Compound & Space group & Functional & Vibrational frequency with the highest IR intensity [1/cm] & Integrated IR intensity (strongest peak) [km/mol] & Total integrated IR intensity [km/mol] & Highest infrared-active longitudinal optical mode frequency [1/cm] \\
\hline
HfNb(PO4)3 & R3c & DFT-r2SCAN & 907 & 6333 & 25335 & 1269 \\
Cl₁₀K₄ORu₂ & No. 139 & r2SCAN+rVV10 and r2SCAN & 319 & 525 & 1962 & 958 \\
SrCa3Se4 & Cmmm & r2SCAN+rVV10 and r2SCAN & 172 & 612 & 2184 & 262 \\
chalcopyrite CuFeS₂ & - & r2SCAN and HSE06 & 361 & 408 & 1312 & 400 \\